Calculated properties

RbTl2GeS3 (#12) | r2SCAN+rVV10 shifted to the HSE06 gap | refractive index n_b at 589 nm: 2.64 | principal refractive index at 589 nm (axis inclined 5° to c): 2.67 | refractive index at 589 nm nearly parallel to a*: 2.73
AgS2O6F2 (P21/c) | r2SCAN shifted to the HSE06 gap | RI (589 nm, ⊥ bc plane): 1.83 | refractive index n_b at 589 nm: 2.02 | refractive index at 589 nm for light polarized along c: 2.12
SrPS4 (#2) | r2SCAN+rVV10 shifted to the HSE06 gap | principal refractive index at 589 nm (axis inclined 38° to c): 2.22 | refractive index at 589 nm nearly parallel to a*: 2.25 | refractive index for 589 nm light polarised at an angle of 45° to the b-axis: 2.41
ZnBeTe2 (#31) | r2SCAN+rVV10 shifted to the HSE06 gap | a-axis refractive index at 589 nm: 2.85 | refractive index n_b at 589 nm: 2.90 | refractive index at 589 nm for light polarized along c: 2.86